First-principles data

| Formula | Space group | Case | Theory | Remark | Result |
|---|---|---|---|---|---|
| Y<sub>2</sub>RhIr<sub>3</sub> | R-3m, #166 | - | r2SCAN meta-GGA | - | electric field gradient V<sub>zz</sub> at Y -0.63 ×10²¹ V/m²; asymmetry parameter of the electric field gradient at Y 0.00; electric field gradient V<sub>zz</sub> at Rh -8.23 ×10²¹ V/m²; asymmetry parameter of the electric field gradient at Rh 0.00 |
| Ba<sub>3</sub>Si<sub>4</sub> | P4<sub>2</sub>/mnm, #136 | - | r2SCAN meta-GGA | may be too low, without LO-TO splitting | highest phonon frequency ω<sub>max</sub> 449 cm^-1 |
| Mg<sub>4</sub>VO<sub>5</sub> | C2/m, #12 | - | r²SCAN+U | - | E<sub>form</sub> -2.9 eV atom⁻¹ |
| CoPt<sub>2</sub> | I4/mmm, #139 | - | r2SCAN meta-GGA | - | mean Bader effective charge Q<sub>B</sub> of Co 0.65 e; mean Bader effective charge Q<sub>B</sub> of Pt -0.33 e |
| SrInI<sub>3</sub> | Cmcm, #63 | - | r²SCAN+rVV10 | - | In NQCC (absolute value) 58.3 MHz; highest zero-field quadrupole resonance frequency of the In nuclei 9.66 MHz |
| NaRhBr<sub>4</sub> | C2/m, #12 | - | HSE06 hybrid DFT | - | calculated energy gap 2.0 eV |
| TiIr4Al3 | P4/mmm | - | mBEEF | - | density of states N(E) averaged over approximately E<sub>F</sub> ± 0.2 eV 0.200 states/eV per atom |
| VNi<sub>4</sub>Ga | C2/m, #12 | - | r2SCAN meta-GGA | - | abs. cross section per particle volume (small sphere in water, 400–700 nm) 10 μm²/μm³; abs. cross section per particle volume (small sphere in water, 700–1350 nm) 3.6 μm²/μm³ |
| MgGa2S4 | C2/c | (010) surface, ending in MgGa2S4 over 2 S, from the bulk band edges | r2SCAN meta-GGA | - | CBM depth below vacuum 3.5 eV |
| Ag2ZnSnSTe3 | Cm | (001) plane strained biaxially by -1% | PBE0 | - | calculated minimum vertical band gap 1.072 eV |
| CsK4AuAs2 | P63/mmc | - | r²SCAN+rVV10 | - | occupation n_4s per As atom 1.8; band center ε_4s − E<sub>VBM</sub> of occupied As states -9.35 eV; occupation n_4p per As atom 4.6; band center ε_4p − E<sub>VBM</sub> of occupied As states -0.89 eV |
| SbAsN<sub>6</sub> | R3, #146 | - | DFT (PBEsol) | - | lowest zone-center optical phonon frequency (negative if imaginary) 121.9 cm^-1 |
| ScZrTi | P-3m1, #164 | - | r2SCAN meta-GGA | - | mean Bader effective charge Q<sub>B</sub> of Sc 0.66 e; mean Bader effective charge Q<sub>B</sub> of Zr -0.42 e; mean Bader effective charge Q<sub>B</sub> of Ti 0.09 e |
| MgO | Fm-3m, #225 | sulfur dopant on an oxygen site (SO) | HSE06 hybrid DFT | further charges may be stable | E<sub>ZPL</sub> (electron capture, initial charge +1) 5.89 eV; relaxation energy for electron capture in charge state +1 0.95 eV; average phonon energy for electron capture in charge state +1 73 meV; lower bound on the Huang–Rhys factor S for electron capture in charge state +1 13.1; configuration-coordinate crossing-point barrier for electron capture by the +1 charge state 6.42 eV; emission peak energy for radiative electron capture in charge state +1 4.94 eV |
| a-Hf<sub>0.7</sub>Ta<sub>0.16</sub>Si<sub>0.14</sub>O<sub>2.08</sub> | - | - | r²SCAN+rVV10 | a learned potential made the glass; this method failed its lab check; its conductivities tend to be low | thermal conductivity (Allen-Feldman, 300 K) 0.754 W/mK; 300 K thermal diffusivity 0.312 mm²/s |
| Rb<sub>5</sub>AuPoO<sub>2</sub> | P4/mmm, #123 | - | r²SCAN+rVV10 | - | conduction-band effective mass parallel to the ab plane 0.91 m0; electron m* (∥ c) 1.2 m0 |
| Li<sub>2</sub>BaY<sub>4</sub>Te<sub>6</sub> | R3m, #160 | - | r2SCAN meta-GGA | - | average volume per atom 30 Å³ per atom |
| AgAlS<sub>2</sub> | R-3m, #166 | - | AFQMC | - | cohesive energy (E<sub>coh</sub>) 4.012 eV atom⁻¹ |
| C<sub>13</sub>H<sub>9</sub>NO<sub>2</sub> | P2<sub>1</sub>, #4 | - | r²SCAN+rVV10 | - | electron effective mass m* 4.10 m0 |
| Hf4C2SbTe | P-6m2 | - | r2SCAN meta-GGA | - | bare conduction-electron plasma energy E<sub>p</sub> 3.82 eV; lowest unscreened intraband plasma energy over electric-field directions 2.72 eV; lowest volume plasmon energy E<sub>p</sub> 19.43 eV; −Re(ε)/Im(ε) at a wavelength of 633 nm 0.15; solar-weighted absorptance of an optically thick sample 46 %; daylight transmission at 10 nm thickness 35 % |
| W5Sn | Cmmm | - | DFT (PBEsol) | - | density of states N(E) averaged over approximately E<sub>F</sub> ± 0.4 eV 0.699 states/eV per atom |
| SrGa<sub>4</sub>O<sub>7</sub> | Pmn2<sub>1</sub>, #31 | electron transport | HSE06 + spin-orbit coupling | - | absolute Seebeck coefficient S(T = 900 K) at doping level N = 1e+18 cm⁻³ -507 μV K⁻¹; absolute Seebeck coefficient S(T = 900 K) at doping level N = 1e+19 cm⁻³ -311 μV K⁻¹; absolute Seebeck coefficient S(T = 900 K) at doping level N = 1e+20 cm⁻³ -135 μV K⁻¹ |
| Y<sub>2</sub>Pd<sub>2</sub>Cu<sub>3</sub> | C2/m, #12 | - | r2SCAN meta-GGA | metallic, and in good metals electrons carry most of the heat | B/G 3.12; longitudinal wave speed c<sub>L</sub> 4.43 km/s; transverse acoustic velocity 2.10 km/s; average sound velocity 2.36 km/s; Debye temperature θ<sub>D</sub> 271 K; minimum lattice contribution to the thermal conductivity 0.71 W/mK |
| Y<sub>5</sub>Sn<sub>11</sub> | Immm, #71 | - | r2SCAN meta-GGA | - | average volume per atom 26 Å³ per atom |
| Al<sub>3</sub>O<sub>3</sub>N | Pnma, #62 | - | r²SCAN + spin-orbit coupling | - | r2SCAN-calculated gap including spin-orbit effects 5.05 eV |
| ThTa<sub>2</sub>O<sub>7</sub> | C2/m, #12 | - | G0W0 with spin-orbit coupling | - | calculated energy gap 4.6 eV |
| NbBe<sub>12</sub> | I4/mmm, #139 | - | r2SCAN meta-GGA | - | hyperbolic bandwidth 0.00 eV; mean imaginary part of the interband dielectric function from 800 to 2500 nm 26 |
| VMoP2 | P-3m1 | - | r2SCAN meta-GGA | - | occupation n_3d per V atom 4.1; occupied V 3d band center relative to the Fermi level -2.37 eV; occupation n_4d per Mo atom 5.5; occupied Mo 4d band center relative to the Fermi level -3.28 eV; occupation n_3p per P atom 3.5; occupied P 3p band center relative to the Fermi level -4.59 eV |
| cubic ScF<sub>3</sub> | - | - | r2SCAN meta-GGA | - | elastic stiffness coefficient c<sub>33</sub> 272 GPa; elastic stiffness coefficient c<sub>44</sub> 19.3 GPa; elastic stiffness coefficient c<sub>66</sub> 19.3 GPa |
| AlAsS4 | P21/c | - | HSE06+D3 | - | calculated energy gap 2.8 eV |
| Cs<sub>2</sub>Sn(NH<sub>2</sub>)<sub>6</sub> | P-3, #147 | - | r²SCAN+rVV10 | - | one-dimensional r.m.s. amplitude of vibration of cesium atoms at 298 K 0.158 angstrom; one-dimensional r.m.s. amplitude of vibration of tin atoms at 298 K 0.124 angstrom; one-dimensional r.m.s. amplitude of vibration of nitrogen atoms at 298 K 0.143 angstrom; one-dimensional r.m.s. amplitude of vibration of hydrogen atoms at 298 K 0.207 angstrom |
| Bi4SeS2 | R-3m | - | HSE06 hybrid DFT | - | calculated band gap with SOC 0.00 eV |